Calculated properties

compound, symmetry, case, functional, remark, energy to exchange two nearby atoms [eV]
Co3ErSi2, #74, "single Co ↔ Si site swap, charge: 0", r²SCAN, -, 2.87
cubic silicon nitride, -, "single N ↔ Si site swap, charge: 0", r²SCAN, "ends as another defect, in which an exchanged atom lies far from the site that it was given", 13.47
InBiTe, #62, "single Bi ↔ Te site swap, charge: 0", r²SCAN+rVV10, -, 0.65
FeTi4S8, C2/m, "Fe and Ti on each other's sites, charge: 0", r²SCAN, -, 0.69
alpha-MoSi2, I4/mmm, "Mo and Si on each other's sites, charge: 0", r²SCAN, -, 6.02
Ta3B2, P4/mbm, "B and Ta on each other's sites, charge: 0", r²SCAN, -, 9.94
Ga3ScN4, #8, "single Ga ↔ Sc site swap, charge: 0", r²SCAN, -, -0.42
vasilite (Pd16S7), -, "single Pd ↔ S site swap, charge: 0", r²SCAN, -, 2.17
Al3GaN4, #215, "single Al ↔ Ga site swap, charge: 0", r²SCAN, -, 0.01
MgBaSi, #129, "single Mg ↔ Si site swap, charge: 0", r²SCAN, -, 2.91
Sr2CuSi2O7, P-421m, "Cu and Si on each other's sites, charge: 0", r²SCAN, -, 1.56
tetragonal yttrium oxyfluoride, -, "single F ↔ O site swap, charge: 0", r²SCAN, -, 0.29
Rh3CaB2, #191, "single B ↔ Ca site swap, charge: 0", r²SCAN, "ends as another defect, in which an exchanged atom lies far from the site that it was given", 5.14
cordierite (Al4Mg2Si5O18), -, "single Al ↔ Si site swap, charge: 0", r²SCAN, -, 0.79
barium pernitride (BaN2), #15, "single Ba ↔ N site swap, charge: 0", r²SCAN, -, 6.88
FeB-type hafnium monoboride, #62, "single B ↔ Hf site swap, charge: 0", r²SCAN, "ends as another defect, in which an exchanged atom lies far from the site that it was given", 8.47
In8SbAs7, #216, "single As ↔ Sb site swap, charge: 0", r²SCAN+rVV10, -, -0.18